Calculated properties

Q: What does r2SCAN+rVV10 give for FrRb2Ag3P2 (R-3m, #166)?
A: The theoretical minimum direct energy gap is 1.50 eV, the theoretical E_gap with SO coupling is 1.45 eV and the theoretical SOC-corrected minimum direct gap is 1.45 eV.

Q: What does HSE06 give for Ba4SrCl10 (I4/m, #87)?
A: The theoretical minimum direct energy gap is 6.79 eV and the theoretical E_gap with SO coupling is 6.79 eV.

Task: estimate the HSE06 result for Pb4IF7 (Cmcm, #63).
Answer: theoretical minimum direct energy gap 4.26 eV, theoretical E_gap with SO coupling 3.44 eV and theoretical SOC-corrected minimum direct gap 3.63 eV

Task: estimate the HSE06 result for Y6IrO12 (R-3, #148).
Answer: theoretical minimum direct energy gap 2.21 eV

Q: What does HSE06 give for lithium magnesium orthosilicate (Li2MgSiO4) (I-4, #82)?
A: The theoretical minimum direct energy gap is 7.33 eV.

Task: estimate the HSEsol result for CuZn2GaTe4 (I-42m, #121).
Answer: theoretical minimum direct energy gap 1.74 eV, theoretical E_gap with SO coupling 1.47 eV, D_calc 5.89 g/cm³ and signed distance to the hull of all other phases (positive above) 3 meV per atom

Task: estimate the HSE06 result for Cs2LiAlCl6 (P-3m1, #164).
Answer: theoretical minimum direct energy gap 6.24 eV and theoretical E_gap with SO coupling 6.24 eV

Task: estimate the HSE06 result for CsRbBi2O4 (C2, #5).
Answer: theoretical minimum direct energy gap 3.26 eV, theoretical E_gap with SO coupling 3.18 eV and theoretical SOC-corrected minimum direct gap 3.18 eV